Calculated properties

r2SCAN with HSE06 band edges predicts that F on S's site in MgZn4S5 [P3m1] (site 1a at 0 0 0.13, in the growth that favours it most) (remark: further charges may be stable) has a formation energy with the Fermi level at midgap of 1.65 eV.
r2SCAN+rVV10 with HSE06 band edges gives interstitial H in 3R-WS2 [R3m] (in the growth that favours it most) a formation energy with the Fermi level at midgap of 2.29 eV.
r2SCAN+rVV10 with HSE06 band edges predicts that Zr on the Y site in orthorhombic BaYCuTe2Se [Cmcm, #63] (defect formation energy minimized over growth conditions) (remark: further charges may be stable) has a formation energy with the Fermi level at midgap of 0.28 eV.
r2SCAN+rVV10 with HSE06 band edges predicts that a vacant S site in monoclinic Ag2Al2Te3S [C2, #5] (defect formation energy minimized over growth conditions) has a formation energy with the Fermi level at midgap of 1.51 eV.
r2SCAN with HSE06 band edges gives Hg vacancy in CuHg2AlS4 [I-4] (site 2c at 0 0.5 0.25, in the growth that favours it most) a formation energy with the Fermi level at midgap of 1.02 eV.
r2SCAN with HSE06 band edges predicts that interstitial O in monoclinic RbTaO3 (defect formation energy minimized over growth conditions) has a formation energy with the Fermi level at midgap of 1.53 eV.
r2SCAN with HSE06 band edges predicts that a vacant O site in melilite-type Ba2MgGe2O7 (lattice site 4e (0.36, 0.86, 0.73), growth environment where the defect forms most readily) (remark: further charges may be stable) has a formation energy with the Fermi level at midgap of 0.55 eV.
r2SCAN with HSE06 band edges gives Mg on the Cu site in orthorhombic CuScHfSe4 [Imma, #74] (defect formation energy minimized over growth conditions) (remark: further charges may be stable) a formation energy with the Fermi level at midgap of 0.25 eV.
r2SCAN with HSE06 band edges predicts that F on the O site in triclinic WSb2O6 [P-1, #2] (2i site, fractional coordinates 0.27, 0.4, 0.81, growth regime where this defect forms most readily) (remark: further charges may be stable) has a formation energy with the Fermi level at midgap of -0.74 eV.
r2SCAN with HSE06 band edges gives Li at an interstitial site in Wadsley–Roth Nb9O21(PO4) [I-4, #82] (defect formation energy minimized over growth conditions) (remark: further charges may be stable; By its imaginary polar vibration the perfect crystal would distort at 0 K, and these numbers are for the undistorted form) a formation energy with the Fermi level at midgap of -1.19 eV.
r2SCAN with HSE06 band edges gives Li on the Cd site in monoclinic Cu2CdSiSe3S [Cm, #8] (defect formation energy minimized over growth conditions) a formation energy with the Fermi level at midgap of 0.00 eV.
r2SCAN with HSE06 band edges predicts that Si on the Al site in monoclinic ordered Ga0.25Al0.75N [Cm, #8] (2a site (0.5, 0, 0.5), most favorable growth conditions for the defect) has a formation energy with the Fermi level at midgap of -0.18 eV.
r2SCAN+rVV10 with HSE06 band edges gives Pr on the Cu site in monoclinic CuAsO4 [C2/m, #12] (host decomposition products as atomic reservoirs) (remark: further charges may be stable) a formation energy with the Fermi level at midgap of 1.86 eV.
r2SCAN with HSE06 band edges predicts that H at an interstitial site in monoclinic LiGaW2O8 [P2/c, #13] (defect formation energy minimized over growth conditions) (remark: further charges may be stable) has a formation energy with the Fermi level at midgap of -0.37 eV.
r2SCAN with HSE06 band edges gives Al on Zn's site in rutile ZnF2 [P42/mnm] (in the growth that favours it most) a formation energy with the Fermi level at midgap of -1.29 eV.
r2SCAN with HSE06 band edges gives a P-on-Ge antisite in monoclinic AgGeSiP3 [Cm, #8] (defect formation energy minimized over growth conditions) a formation energy with the Fermi level at midgap of 1.18 eV.
r2SCAN+rVV10 with HSE06 band edges predicts that La on the Hg site in rhombohedral HgGa4Sb4Te [R3m, #160] (defect formation energy minimized over growth conditions) has a formation energy with the Fermi level at midgap of 1.84 eV.
r2SCAN+rVV10 with HSE06 band edges predicts that a vacant N site in orthorhombic C4H7ClN2Na2O4S [Imma, #74] (host decomposition products as atomic reservoirs) has a formation energy with the Fermi level at midgap of 3.05 eV.
r2SCAN with HSE06 band edges predicts that Sn on the Te site in monoclinic P2Te2O9 [Cc, #9] (4a site (0.03, 0.47, 0.06), most favorable growth conditions for the defect) (remark: further charges may be stable) has a formation energy with the Fermi level at midgap of 1.35 eV.
r2SCAN+rVV10 with HSE06 band edges gives H at an interstitial site in chalcopyrite MgSnAs2 [I-42d, #122] (defect formation energy minimized over growth conditions) a formation energy with the Fermi level at midgap of 1.44 eV.
r2SCAN with HSE06 band edges predicts that Li at an interstitial site in bixbyite In2O3 (defect formation energy minimized over growth conditions) has a formation energy with the Fermi level at midgap of -0.76 eV.
r2SCAN+rVV10 with HSE06 band edges predicts that a Sn-on-Cd antisite in tetragonal Cd2SnSiAs4 [I-4, #82] (2a site (0, 0, 0), most favorable growth conditions for the defect) has a formation energy with the Fermi level at midgap of 0.42 eV.
r2SCAN+rVV10 with HSE06 band edges predicts that N on the S site in tetragonal GeS2 [P4_2/nmc, #137] (defect formation energy minimized over growth conditions) has a formation energy with the Fermi level at midgap of 2.63 eV.
r2SCAN+rVV10 with HSE06 band edges gives a vacant Ga site in tetragonal Cu2GaAlTe4 [I-4, #82] (defect formation energy minimized over growth conditions) (remark: further charges may be stable) a formation energy with the Fermi level at midgap of 0.99 eV.